Simulation summary

[hybrid DFT (HSE06)] amorphous WO3, H on O's site, mean over sites (remark: this method failed its lab check; a learned potential made the glass; the carrier often lies away from the defect): transition level above valence band (0/-1) = 3.44 eV, transition level below conduction band (0/-1) = 0.33 eV, transition level above valence band (+1/-1) = 3.44 eV, transition level below conduction band (+1/-1) = 0.33 eV
[r²SCAN with HSE06 band edges] BaZnPF [P4/nmm], F vacancy: transition level above valence band (+1/0) = 1.21 eV, transition level below conduction band (+1/0) = 0.01 eV
[hybrid DFT (HSE06)] alpha-YSF [P4/nmm], H_{i} center: transition level above valence band (+1/0) = 2.26 eV, transition level below conduction band (+1/0) = 0.02 eV
[r²SCAN with HSE06 band edges] SrAl4O7 [C2/c], Sr vacancy (remark: further charges may be stable): transition level above valence band (-1/-2) = 1.56 eV, transition level below conduction band (-1/-2) = 3.99 eV
[r²SCAN with HSE06 band edges] rhombohedral LaOF [R-3m], interstitial H: transition level above valence band (+1/-1) = 3.32 eV, transition level below conduction band (+1/-1) = 2.53 eV
[hybrid DFT (HSE06)] Ba2GeP2 [P21/c], interstitial H (remark: further charges may be stable): transition level above valence band (+1/-1) = 0.69 eV, transition level below conduction band (+1/-1) = 0.25 eV
[r²SCAN+rVV10 with HSE06 band edges] ZnBeTe2 [Pmn21], Te_{Zn} center: transition level above valence band (-1/-2) = 1.70 eV, transition level below conduction band (-1/-2) = 0.93 eV
[hybrid DFT (HSE06)] 2H-GaS, Vac_{S} center: transition level above valence band (0/-1) = 1.76 eV, transition level below conduction band (0/-1) = 0.64 eV, transition level above valence band (-1/-2) = 2.20 eV, transition level below conduction band (-1/-2) = 0.20 eV
[r²SCAN with HSE06 band edges] Sr2ZnN2 [I4/mmm], Al_{Zn} center: transition level above valence band (+1/0) = 1.05 eV, transition level below conduction band (+1/0) = 0.62 eV
[r²SCAN with HSE06 band edges] CaBi2O4 [C2/m], interstitial O: transition level above valence band (+2/0) = 0.74 eV, transition level below conduction band (+2/0) = 2.17 eV, transition level above valence band (0/-1) = 1.38 eV, transition level below conduction band (0/-1) = 1.53 eV, transition level above valence band (-1/-2) = 1.50 eV, transition level below conduction band (-1/-2) = 1.42 eV
[r²SCAN+rVV10 with HSE06 band edges] YBiSe3 [P21/m], N_{Se} center, atomic position 2e: 0.98, 0.25, 0.66 (remark: further charges may be stable): transition level above valence band (+1/-1) = 0.08 eV, transition level below conduction band (+1/-1) = 1.84 eV
[hybrid DFT (HSE06)] YSc3Se6 [P21/m], H_{i} center: transition level above valence band (+1/0) = 1.14 eV, transition level below conduction band (+1/0) = 0.03 eV
[DFT (r2SCAN)] amorphous Hf0.1667Si0.1667O0.6667, Sc_{Hf} center, average over sites (remark: the same calculation in HSE06 failed its lab check; a learned potential made the glass): transition level above valence band (0/-1) = 0.45 eV
[r²SCAN with HSE06 band edges] Ba3Ti2O7 [Fmm2], O_{i} center: transition level above valence band (+1/0) = 0.95 eV, transition level below conduction band (+1/0) = 2.92 eV, transition level above valence band (0/-2) = 2.31 eV, transition level below conduction band (0/-2) = 1.56 eV
[DD-RSH-CAM] MgZn2S3 [Imm2], Zn on S's site, site 4d at 0 0.17 0.26 (remark: further charges may be stable): transition level above valence band (-1/-2) = 4.49 eV, transition level below conduction band (-1/-2) = 0.04 eV
[DD-RSH-CAM] Cs2LiAl3F12 [R-3m], Vac_{Li} center (remark: further charges may be stable): transition level above valence band (+1/-1) = 4.07 eV, transition level below conduction band (+1/-1) = 9.95 eV
[r²SCAN with HSE06 band edges] baddeleyite-type NbON, C_{N} center (remark: further charges may be stable): transition level above valence band (+3/-1) = 1.35 eV, transition level below conduction band (+3/-1) = 1.41 eV
[hybrid DFT (HSE06)] Mg2AsN3 [Cmc21], N_{i} center (remark: further charges may be stable): transition level above valence band (+3/+2) = 0.23 eV, transition level below conduction band (+3/+2) = 3.87 eV, transition level above valence band (+2/+1) = 0.60 eV, transition level below conduction band (+2/+1) = 3.50 eV, transition level above valence band (+1/0) = 1.05 eV, transition level below conduction band (+1/0) = 3.05 eV
[hybrid DFT (HSE06)] YSc3O6 [P21/m], Mg_{Sc} center, atomic position 2e: 0.45, 0.25, 0.33: transition level above valence band (+1/-1) = 0.60 eV, transition level below conduction band (+1/-1) = 3.67 eV
[r²SCAN with HSE06 band edges] tetragonal BaTiO3 [P4mm], C_{O} center, 2c site (0.5, 0, 0.52) (remark: By its imaginary polar vibration the perfect crystal would distort at 0 K, and these numbers are for the undistorted form): transition level above valence band (-1/-2) = 2.47 eV, transition level below conduction band (-1/-2) = 0.84 eV
[DD-RSH-CAM] Bi2Pt2O7 [Fd-3m], Vac_{O} center, site at 0.12 0.12 0.12, multiplicity 8, Wyckoff letter a (remark: further charges may be stable): transition level above valence band (+2/+1) = 1.91 eV, transition level below conduction band (+2/+1) = 0.55 eV
[r²SCAN with HSE06 band edges] ordered ZnTe0.125Se0.875 [F-43m], H_{i} center: transition level above valence band (+1/-1) = 1.34 eV, transition level below conduction band (+1/-1) = 0.78 eV
[DFT (r2SCAN)] alpha-Al2O3, Mg_{Al}-Vac_{Al} complex (remark: Mg_Al–v_Al(-4) may not be converged; Mg_Al–v_Al can rearrange into a lower defect): transition level above valence band (-3/-4) = 2.04 eV
[r²SCAN with HSE06 band edges] ordered ZnGeAs1.5P0.5 [C2], H_{i} center: transition level above valence band (+1/-1) = 0.90 eV, transition level below conduction band (+1/-1) = 0.45 eV
[r²SCAN with HSE06 band edges] YCo3O6 [C2/m], Y_{Co} center, Wyck. 4h, x/a = 0, y/b = 0.17, z/c = 0.5 (remark: further charges may be stable): transition level above valence band (0/-1) = 3.36 eV, transition level below conduction band (0/-1) = 0.81 eV, transition level above valence band (-1/-2) = 3.58 eV, transition level below conduction band (-1/-2) = 0.59 eV, transition level above valence band (-2/-3) = 4.04 eV, transition level below conduction band (-2/-3) = 0.13 eV
[r²SCAN with HSE06 band edges] CaGa2O4 [Pna21], N on O's site, site 4a at 0.09 0.13 0.52: transition level above valence band (+3/+2) = 1.09 eV, transition level below conduction band (+3/+2) = 3.78 eV, transition level above valence band (0/-1) = 2.77 eV, transition level below conduction band (0/-1) = 2.10 eV
[DFT (r2SCAN)] bixbyite In2O3 [Ia-3], C_{O}-W_{In} complex (remark: C_O–W_In(+6) has rearranged away from the named sites; the host may rearrange around C_O–W_In(+6); C_O–W_In(+6) may not be converged; C_O–W_In(+5) has rearranged away from the named sites; the host may rearrange around C_O–W_In(+5); C_O–W_In(+5) may not be converged; a level of C_O–W_In may be missing): transition level above valence band (+6/+5) = 0.30 eV
[DFT (r2SCAN)] 4H-SiC, O_{C}-F_{i} complex: transition level above valence band (+1/0) = 2.39 eV
[r²SCAN with HSE06 band edges] K2AgSb3O9 [Pn-3], Ba on K's site (remark: further charges may be stable): transition level above valence band (+1/0) = 2.86 eV, transition level below conduction band (+1/0) = 0.05 eV
[hybrid DFT (HSE06)] Zn3O(SO4)2 [P21/m], Cu on Zn's site, site 2a at 0 0 0: transition level above valence band (+1/0) = 0.04 eV, transition level below conduction band (+1/0) = 5.58 eV, transition level above valence band (0/-1) = 3.78 eV, transition level below conduction band (0/-1) = 1.84 eV
[r²SCAN with HSE06 band edges] Sb4O4(SO4)(OH)2 [Pca21], F_{O} center, site at 0.12 0.49 0.59, multiplicity 4, Wyckoff letter a (remark: further charges may be stable): transition level above valence band (+1/-1) = 3.04 eV, transition level below conduction band (+1/-1) = 1.61 eV
[r²SCAN with HSE06 band edges] ordered PbZr0.25Ti0.75O3 [I4mm], Tl_{Pb} center (remark: further charges may be stable): transition level above valence band (+1/-1) = 0.74 eV, transition level below conduction band (+1/-1) = 2.59 eV